DFT results

Q: What does PBE+D3 give for LiSrAlF6 (P-31c)?
A: The cell volume is 232.7 Å³, the number of formula units Z is 2 and the volume per atom is 12.93 Å³.

Task: estimate the PET-OMat-S (machine-learned potential) result for SrSnO3 (strontium stannate) (C2/m).
Answer: cell volume 309.6 Å³ and number of atoms in the cell 20

Q: What does r2SCAN0 give for Ba2Cu3NaS5 (C2/m)?
A: The cell volume is 942.0 Å³ and the number of formula units Z is 4.

Q: What does SevenNet-l3i5 (machine-learned potential) give for Ir2NiPd3Si3 (Pm)?
A: The cell volume is 124.7 Å³ and the number of atoms in the cell is 9.

Task: estimate the r2SCAN+rVV10 result for Rb2NaGdCl6 (P21/c).
Answer: cell volume (Z = 2) 585.2 Å³

Q: What does N12 give for Al2As2GaInSb2 (Cm)?
A: The cell volume (16 atoms) is 427.1 Å³ and the volume per atom is 26.69 Å³.

Q: What does r2SCAN give for LiLuTe2 (P-3m1)?
A: The cell volume is 111.0 Å³, the number of atoms in the cell is 4 and the volume per atom is 27.75 Å³.

Task: estimate the PBEsol result for KSbO3 (R-3).
Answer: cell volume (hexagonal axes, Z = 6) 463.7 Å³

Task: estimate the r2SCAN result for Ga5W2 (P4/mbm).
Answer: cell volume (14 atoms) 222.9 Å³

Task: estimate the PBEsol result for FeCoB2 (Pmc21).
Answer: cell volume 60.89 Å³, number of atoms in the cell 8 and volume per atom 7.612 Å³

Q: What does r2SCAN+rVV10 give for Sc3B5C (P-62m)?
A: The cell volume is 86.49 Å³ and the number of atoms in the cell is 9.

Q: What does r2SCAN give for Co4FePd3 (Pm)?
A: The cell volume (8 atoms) is 102.3 Å³.

Q: What does PBEsol give for Co5FeGa2 (I4/mmm)?
A: The cell volume is 178.1 Å³ and the number of atoms in the cell is 16.

Q: What does CHGNet 0.3.0 (machine-learned potential) give for hcp Ni (P63/mmc)?
A: The cell volume is 21.47 Å³ and the number of atoms in the cell is 2.

Q: What does MACE-MPA-0 (machine-learned potential) give for alpha-AuTi3 (Pm-3m)?
A: The cell volume is 67.30 Å³ and the number of atoms in the cell is 4.

Q: What does PBE give for Y2Mg2Ru (I4/mmm)?
A: The cell volume (Z = 2) is 240.5 Å³.

Q: What does r2SCAN give for CuNiSi2 (I-4m2)?
A: The cell volume is 402.6 Å³ and the number of formula units Z is 8.

Task: estimate the PBE result for Y(OH)3 (yttrium hydroxide) (P63/m).
Answer: cell volume (14 atoms) 124.5 Å³

Q: What does EAM (force field) give for Au4CuPd3 (C2/m)?
A: The cell volume (Z = 2) is 248.0 Å³.

Q: What does PBEsol give for MoN2Zr (P-6m2)?
A: The cell volume is 42.79 Å³ and the number of formula units Z is 1.

Task: estimate the MACE-MPA-0 (machine-learned potential) result for MnTa2Ti3 (R-3m).
Answer: cell volume (hexagonal axes, Z = 3) 289.1 Å³

Task: estimate the r2SCAN+rVV10 result for Cl2Ga4Mg2O2S5 (P-3m1).
Answer: cell volume 558.3 Å³ and number of atoms in the cell 30

Q: What does PET-OMat-S (machine-learned potential) give for AlSnY (P-6m2)?
A: The cell volume is 71.98 Å³ and the number of formula units Z is 1.

Q: What does PET-OMat-S (machine-learned potential) give for BaMg2Sb2 (P-3m1)?
A: The cell volume is 165.7 Å³ and the number of formula units Z is 1.